DFT results

DFT-r2SCAN predicts that Mn12Tm2P7 in P-6 has a 5d-projected electron count per Tm site in the occupied bands of 2.4, a 3d-projected electron count per Mn site in the occupied bands of 5.8, a DOS-weighted average of E − EF over occupied Mn 3d states of -2.74 eV, a 3p-projected electron count per P site in the occupied bands of 4.0 and a DOS-weighted average of E − EF over occupied P 3p states of -4.85 eV.
r²SCAN+rVV10 predicts that C3H4LiN7O in P-1 has a 2p-projected electron count per C site in the occupied bands of 2.4, a band center ε_2p − E_VBM of occupied C states of -5.63 eV, a 2p-projected electron count per O site in the occupied bands of 5.1, a band center ε_2p − E_VBM of occupied O states of -3.66 eV, a 2p-projected electron count per N site in the occupied bands of 3.4 and a band center ε_2p − E_VBM of occupied N states of -4.03 eV.
DFT-r2SCAN predicts that BaPd6In6 in Immm has a 5p-projected electron count per Ba site in the occupied bands of 5.9, a DOS-weighted average of E − EF over occupied Ba 5p states of -13.54 eV, a 4d-projected electron count per Pd site in the occupied bands of 9.3, a DOS-weighted average of E − EF over occupied Pd 4d states of -3.02 eV, a 5s-projected electron count per In site in the occupied bands of 1.2 and a DOS-weighted average of E − EF over occupied In 5s states of -5.49 eV.
r²SCAN+U predicts that CuMn5P4O16 in P21 has a 3d-projected electron count per Cu site in the occupied bands of 9.2, a band center ε_3d − E_VBM of occupied Cu states of -2.62 eV, a 3d-projected electron count per Mn site in the occupied bands of 5.2, a band center ε_3d − E_VBM of occupied Mn states of -2.57 eV, a 3p-projected electron count per P site in the occupied bands of 1.0 and a band center ε_3p − E_VBM of occupied P states of -6.57 eV.
DFT-r2SCAN predicts that Sn2In6Mg in P-3m1 has a 5p-projected electron count per Sn site in the occupied bands of 2.7 and a DOS-weighted average of E − EF over occupied Sn 5p states of -3.04 eV.
DFT-r2SCAN gives RbSb(SO4)F2 in Pna21 a 4p-projected electron count per Rb site in the occupied bands of 6.0, a band center ε_4p − E_VBM of occupied Rb states of -8.17 eV, a 5s-projected electron count per Sb site in the occupied bands of 1.6, a band center ε_5s − E_VBM of occupied Sb states of -5.12 eV, a 5p-projected electron count per Sb site in the occupied bands of 1.3 and a band center ε_5p − E_VBM of occupied Sb states of -3.84 eV.
DFT-r2SCAN predicts that GaPdGe in F-43m has a 4d-projected electron count per Pd site in the occupied bands of 9.2, a DOS-weighted average of E − EF over occupied Pd 4d states of -4.09 eV, a 4s-projected electron count per Ga site in the occupied bands of 1.2, a DOS-weighted average of E − EF over occupied Ga 4s states of -6.51 eV, a 4p-projected electron count per Ga site in the occupied bands of 1.9 and a DOS-weighted average of E − EF over occupied Ga 4p states of -4.06 eV.
DFT-r2SCAN predicts that SnAg4P10 in R3m has a 3p-projected electron count per P site in the occupied bands of 3.5 and a DOS-weighted average of E − EF over occupied P 3p states of -4.58 eV.
DFT-r2SCAN predicts that Sn3Au4CaBa2 in P-4m2 has a 5p-projected electron count per Sn site in the occupied bands of 3.4 and a DOS-weighted average of E − EF over occupied Sn 5p states of -2.55 eV.
r²SCAN+U+rVV10 predicts that NiK6Cl8 in Fm-3m has a 3p-projected electron count per K site in the occupied bands of 6.0, a band center ε_3p − E_VBM of occupied K states of -11.28 eV, a 3d-projected electron count per Ni site in the occupied bands of 8.2, a band center ε_3d − E_VBM of occupied Ni states of -2.62 eV, a 3p-projected electron count per Cl site in the occupied bands of 5.8 and a band center ε_3p − E_VBM of occupied Cl states of -1.00 eV.
DFT-r2SCAN predicts that Sc2FeGeC in P4/mmm has a 3d-projected electron count per Sc site in the occupied bands of 1.8, a DOS-weighted average of E − EF over occupied Sc 3d states of -2.68 eV, a 3d-projected electron count per Fe site in the occupied bands of 6.6, a DOS-weighted average of E − EF over occupied Fe 3d states of -2.84 eV, a 4s-projected electron count per Ge site in the occupied bands of 1.5 and a DOS-weighted average of E − EF over occupied Ge 4s states of -8.81 eV.
r²SCAN+U gives ScFeSr2O5 in Cmc21 a 3d-projected electron count per Fe site in the occupied bands of 5.7, a band center ε_3d − E_VBM of occupied Fe states of -5.05 eV, a 3d-projected electron count per Sc site in the occupied bands of 1.2, a band center ε_3d − E_VBM of occupied Sc states of -2.02 eV, a 2p-projected electron count per O site in the occupied bands of 5.2 and a band center ε_2p − E_VBM of occupied O states of -1.74 eV.